rubidium tribromide (R-3m) | r2SCAN+rVV10 | density 4.05 g/cm³ | energy above competing phases 31 meV/atom | cohesive energy 2.35 eV/atom
Ni3O6Zn (R3) | r2SCAN+U | density 6.08 g/cm³ | energy above competing phases 68 meV/atom
MgSiYb (Pnma) | r2SCAN meta-GGA | density 5.73 g/cm³ | energy above competing phases 13 meV/atom | cohesive energy 3.33 eV/atom | states at Fermi level 0.74 per eV per atom
AsBrCd2 (P-4m2) | r2SCAN meta-GGA | density 5.09 g/cm³ | energy above competing phases 29 meV/atom | cohesive energy 2.07 eV/atom
CaF5Li3 (Immm) | r2SCAN meta-GGA | density 2.76 g/cm³ | energy above competing phases 61 meV/atom | cohesive energy 4.71 eV/atom
AgLaP2Ru (P4/nmm), spin-unpolarized | r2SCAN meta-GGA | density 7.29 g/cm³ | cohesive energy 4.91 eV/atom | states at Fermi level 0.38 per eV per atom
BeCe3Si5 (P-62m) | GGA-PBE | density 5.44 g/cm³ | energy above competing phases -34 meV/atom | cohesive energy 5.06 eV/atom | states at Fermi level 1.44 per eV per atom
Ag2F15V2 (P-1) | r2SCAN+U | density 3.07 g/cm³